Calculated properties

crystal	symmetry	case	method	remark	result
CuInₓB₁₋ₓSe₂ (x = 0.625)	I4̄2d	configurationally random alloy	HSE06 hybrid DFT	-	calculated E_gap with SO coupling 1.19 eV
Ti₃Te	I4̄	-	r2SCAN meta-GGA	-	calculated E_gap with SO coupling 0.00 eV
Hf2IrPd	C2/m	-	r2SCAN meta-GGA	-	calculated E_gap with SO coupling 0.00 eV
LaIn₃Bi₂	C2/c	-	r²SCAN+rVV10	-	calculated E_gap with SO coupling 0.00 eV
SiₓTi₁₋ₓC (x = 0.969)	F4̄3m	configurationally random alloy	HSE06 hybrid DFT	-	calculated E_gap with SO coupling 2.31 eV; calculated band-gap bowing -1.52 eV
WPd2Pt2	C2/m	-	r2SCAN meta-GGA	-	calculated E_gap with SO coupling 0.00 eV
Mg₄Au₂Ge	R3̄m	-	r2SCAN meta-GGA	-	calculated E_gap with SO coupling 0.00 eV
K₂NaSnAs₂	Ibam	-	r²SCAN+rVV10	-	calculated E_gap with SO coupling 0.00 eV
CaLaPt8B2	P6/mmm	-	r2SCAN meta-GGA	-	calculated E_gap with SO coupling 0.00 eV
SrAg₂Au	R3m	-	r2SCAN meta-GGA	-	calculated E_gap with SO coupling 0.00 eV
CaAcMg2	Fm-3m	-	r2SCAN meta-GGA	-	calculated E_gap with SO coupling 0.00 eV
FePd₆Pt₅	Immm	-	r2SCAN meta-GGA	-	calculated E_gap with SO coupling 0.00 eV
MgAu₂ZnGa	P3m1	-	r2SCAN meta-GGA	-	calculated E_gap with SO coupling 0.00 eV
AgSn₂SbTe₄	P2/m	-	HSE06 hybrid DFT	-	calculated E_gap with SO coupling 0.00 eV
Pd₂InBi	Pbcm	-	r2SCAN meta-GGA	-	calculated E_gap with SO coupling 0.00 eV
UHfN₂	R3̄m	-	r2SCAN meta-GGA	-	calculated E_gap with SO coupling 0.00 eV
Ca₃Ir₄Al₇	C2/m	-	r2SCAN meta-GGA	-	calculated E_gap with SO coupling 0.00 eV
Sn0.758Si0.242Se2	P-3m1	random alloy	HSE06 hybrid DFT	-	calculated E_gap with SO coupling 1.09 eV; calculated minimum of Ec(k) − Ev(k) over the k-points evaluated 2.18 eV; calculated band-gap bowing 0.58 eV; Eg bowing b including spin-orbit effects 0.40 eV
GdTa₃O₉	P1̄	-	HSE06 hybrid DFT	-	calculated E_gap with SO coupling 4.28 eV
La₂AgAu₃Sn₄	P4̄m2	-	r2SCAN meta-GGA	-	calculated E_gap with SO coupling 0.00 eV
Cu₀.₇₅Ag₂.₂₅PSe₄	Pmn2₁	configurationally random alloy	HSE06 hybrid DFT	-	calculated E_gap with SO coupling 1.33 eV
AuSn₂As	R3̄m	-	HSE06 hybrid DFT	-	calculated E_gap with SO coupling 0.00 eV
MgIr4Si6	I-42m	-	HSE06 hybrid DFT	-	calculated E_gap with SO coupling 0.00 eV
(GaₓSb₁₋ₓ)₂O₃ (x = 0.75)	C2/m	configurationally random alloy	HSE06 hybrid DFT	The cell didn't keep the structure that is given, since its atoms moved up to 1.4 Å from their sites, so its values are those of a distorted form	calculated E_gap with SO coupling 2.86 eV